First-principles data

formula, space group, case, expt., functional, remark, result
SrCaZr3O8, No. 8, -, -, HSE06+BSE, -, binding energy E_bind of the lowest momentum-direct exciton 0.886 eV; spectral position of the lowest-energy bright exciton 4.838 eV; index of refraction at 589 nm (excitons included) 2.045
Cs2NaSbO4, No. 82, -, -, HSE06+BSE, -, binding energy E_bind of the lowest momentum-direct exciton 1.425 eV; spectral position of the lowest-energy bright exciton 3.721 eV; index of refraction at 589 nm (excitons included) 1.842
Y3ScO6, No. 148, -, -, HSE06+BSE, -, binding energy E_bind of the lowest momentum-direct exciton 0.868 eV; spectral position of the lowest-energy bright exciton 5.388 eV; index of refraction at 589 nm (excitons included) 2.011
aluminum arsenate, No. 141, -, "AlAsO4 (trigonal, P3121): refractive index 1.596 (at 589.6 nm)", HSE06+BSE, -, binding energy E_bind of the lowest momentum-direct exciton 0.571 eV; index of refraction at 589 nm (excitons included) 1.899
BSbO4, F-43m, -, -, HSE06+BSE, -, binding energy E_bind of the lowest momentum-direct exciton 1.607 eV; spectral position of the lowest-energy bright exciton 3.472 eV; index of refraction at 589 nm (excitons included) 1.714
ZnSeF, No. 5, +2.4% equibiaxial strain in (001), -, HSE06+BSE, -, binding energy E_bind of the lowest momentum-direct exciton 1.034 eV; spectral position of the lowest-energy bright exciton 1.852 eV
Mg2BrI3, No. 6, "nanosheet, 1 layer thick", -, HSE06+BSE, -, binding energy E_bind of the lowest momentum-direct exciton 1.157 eV; spectral position of the lowest-energy bright exciton 3.478 eV
strontium peroxide, No. 139, -, -, HSE06+BSE, -, binding energy E_bind of the lowest momentum-direct exciton 1.551 eV; index of refraction at 589 nm (excitons included) 1.885
Mg2Nb2O7, No. 12, -, -, HSE06+BSE, -, binding energy E_bind of the lowest momentum-direct exciton 1.387 eV; spectral position of the lowest-energy bright exciton 3.734 eV; power reflection coefficient at 589 nm 11.04 %; refractive index n (λ = 589 nm) 1.995
CIN, P4/nmm, on the lattice of CBrN, -, HSE06+BSE, -, binding energy E_bind of the lowest momentum-direct exciton 1.629 eV; spectral position of the lowest-energy bright exciton 4.155 eV; index of refraction at 589 nm (excitons included) 2.050
Na2HOCl, No. 11, -, -, HSE06+BSE, -, binding energy E_bind of the lowest momentum-direct exciton 1.115 eV; spectral position of the lowest-energy bright exciton 4.540 eV; index of refraction at 589 nm (excitons included) 1.697
ThZrTiO6, Cm, -1.6% uniaxial strain along [100], -, HSE06+BSE, doubtful, binding energy E_bind of the lowest momentum-direct exciton 0.849 eV; spectral position of the lowest-energy bright exciton 4.270 eV; index of refraction at 589 nm (excitons included) 2.216
lithium peroxide, No. 136, -, -, HSE06+BSE, -, binding energy E_bind of the lowest momentum-direct exciton 4.054 eV
CsICl6, No. 148, -3% equibiaxial strain in (0001), -, HSE06+BSE, -, binding energy E_bind of the lowest momentum-direct exciton 1.486 eV; spectral position of the lowest-energy bright exciton 2.268 eV; photon energy at which the absorption coefficient reaches 10 μm⁻¹ 2.254 eV
potassium bicarbonate, No. 2, -, -, HSE06+BSE, -, binding energy E_bind of the lowest momentum-direct exciton 3.644 eV; index of refraction at 589 nm (excitons included) 1.605
CsBaCO3F, P-6m2, -, -, HSE06+BSE, -, binding energy E_bind of the lowest momentum-direct exciton 1.925 eV; index of refraction at 589 nm (excitons included) 1.685